Computed values

Formula & Space group & Case & Method & Remark & Result \\
\hline
magnesium germanium nitride & Cm & Ge$_{i}$ & hybrid DFT (HSE06) & further charges may be stable & transition level above valence band (+1/0) 1.69 eV; transition level below conduction band (+1/0) 1.07 eV \\
IrPdPt$_3$ & P$\bar{1}$ & - & DFT (r2SCAN) & - & energy of formation 0.0 eV/atom \\
CaAc2CoO6 & P21/c & - & r2SCAN+U shifted to the HSE06 gap & - & onset of direct absorption at 1 per μm 3.24 eV; computed onset above band gap 0.10 eV; onset of direct absorption at 10 per μm 3.64 eV; direct absorption at 589 nm 0.00 per μm; efficiency of an ideal solar cell 0.5 μm thick by direct absorption 2.6 % \\
(010) InGaAlP$_3$ surface & Cc & thickness t = 5.9 Å & PET-OMat-S+D3(BJ) (machine-learned potential) & - & surface energy 1.1 J/m2 \\